First-principles data

Y₂In₂AlN₅ (R3̄m, No. 166) / DFT-r2SCAN / cell volume (hexagonal axes, Z = 3): 376.4 Å³
Tl4Al4P4Sb3As (P3m1) / DFT-PBEsol / cell volume: 429.7 Å³ / number of atoms in the cell: 16 / volume per atom: 26.85 Å³
KTi4N5 (R-3m) / DFT-r2SCAN / cell volume (hexagonal axes): 324.0 Å³ / number of atoms in the cell: 30
cubic germanium telluride / r2SCAN+D4 / cell volume (8 atoms): 209.9 Å³